{"formula": "Y2AsS", "sg": "R-3m", "xc": "r²SCAN", "ΔE_hull [meV/atom]": 2, "cohesive energy [eV/atom]": 5.59, "Fermi-level density of states [per eV per atom]": 0.30, "Sommerfeld parameter γ from the bare DOS at EF [mJ/(mol K²)]": 2.88, "mass per unit volume [g cm⁻³]": 5.16}
{"formula": "GeScZr", "sg": "No. 139", "xc": "r²SCAN", "ΔE_hull [meV/atom]": 85, "cohesive energy [eV/atom]": 5.26, "Fermi-level density of states [per eV per atom]": 0.90, "Sommerfeld parameter γ from the bare DOS at EF [mJ/(mol K²)]": 6.33, "mass per unit volume [g cm⁻³]": 5.79}
{"formula": "MgNi2P2", "sg": "I4/mmm", "xc": "PBEsol+DMFT", "electronic specific heat coefficient Cel/T [mJ/(mol K²)]": 5.515}
{"formula": "Ga₄In₅Sn", "sg": "No. 8", "xc": "r²SCAN", "cohesive energy [eV/atom]": 2.58, "Fermi-level density of states [per eV per atom]": 0.39, "Sommerfeld parameter γ from the bare DOS at EF [mJ/(mol K²)]": 9.1, "mass per unit volume [g cm⁻³]": 6.75, "formation energy with SOC [eV/atom]": 0.081}
{"formula": "LaNi₄P₃", "sg": "No. 123", "xc": "r²SCAN", "ΔE_hull [meV/atom]": 57, "cohesive energy [eV/atom]": 4.92, "Fermi-level density of states [per eV per atom]": 0.78, "Sommerfeld parameter γ from the bare DOS at EF [mJ/(mol K²)]": 14.80, "mass per unit volume [g cm⁻³]": 6.63}
{"formula": "Ag₅CaLa₄", "sg": "No. 123", "xc": "r²SCAN", "ΔE_hull [meV/atom]": 18, "cohesive energy [eV/atom]": 3.48, "Fermi-level density of states [per eV per atom]": 0.76, "Sommerfeld parameter γ from the bare DOS at EF [mJ/(mol K²)]": 17.9, "mass per unit volume [g cm⁻³]": 6.90}
{"formula": "Al₂O₉Sr₃Zr", "sg": "No. 164", "xc": "r²SCAN", "ΔE_hull [meV/atom]": 87, "cohesive energy [eV/atom]": 6.00, "Fermi-level density of states [per eV per atom]": 0.31, "Sommerfeld parameter γ from the bare DOS at EF [mJ/(mol K²)]": 10.8, "mass per unit volume [g cm⁻³]": 5.09}
{"formula": "HfRuPtGa", "sg": "I-4m2", "xc": "r²SCAN", "ΔE_hull [meV/atom]": 41, "cohesive energy [eV/atom]": 6.12, "Fermi-level density of states [per eV per atom]": 0.22, "Sommerfeld parameter γ from the bare DOS at EF [mJ/(mol K²)]": 2.12, "mass per unit volume [g cm⁻³]": 14.42, "formation energy with SOC [eV/atom]": -0.821}
{"formula": "LaPt₂Sr", "sg": "No. 123", "xc": "r²SCAN", "ΔE_hull [meV/atom]": 62, "cohesive energy [eV/atom]": 5.32, "Fermi-level density of states [per eV per atom]": 0.40, "Sommerfeld parameter γ from the bare DOS at EF [mJ/(mol K²)]": 3.80, "mass per unit volume [g cm⁻³]": 10.37, "formation energy with SOC [eV/atom]": -0.988}
{"formula": "KNaNbNdO₅", "sg": "No. 129", "xc": "r²SCAN", "Cv (T = 50 K) [J/(mol K)]": 37.8, "Cv (T = 100 K) [J/(mol K)]": 90.0, "Cv (T = 200 K) [J/(mol K)]": 152.1, "Cv (T = 298 K) [J/(mol K)]": 181.8, "Cv (T = 600 K) [J/(mol K)]": 211.5, "Cv (T = 1000 K) [J/(mol K)]": 219.6}
{"formula": "Fe4CuAl5", "sg": "P4/m", "case": "double counting: fixed, bands: r2scan, kelvin: 600", "xc": "r2SCAN+DMFT at 600 K with a fixed double counting", "proportion of states on the magnetic ions at the poorer edge of the DMFT band gap, defined as 0 if the gap is absent or set by a broad band [%]": 0.00, "electronic heat capacity coefficient by DMFT [mJ/(mol K²)]": 76}
{"formula": "La₃OZn", "sg": "No. 221", "xc": "r2SCAN+rVV10", "ΔE_hull [meV/atom]": 29, "cohesive energy [eV/atom]": 4.81, "Fermi-level density of states [per eV per atom]": 0.64, "Sommerfeld parameter γ from the bare DOS at EF [mJ/(mol K²)]": 7.50, "mass per unit volume [g cm⁻³]": 6.64}